Computed values

At the r²SCAN+rVV10 level, ScSiBi4 (space group #147) shows a unit cell volume of 1449 Å³ and a number of formula units Z of 8.
According to DFT-PBEsol, AlB4N4P (space group #8) has a volume of the conventional unit cell (20 atoms) of 155.8 Å³.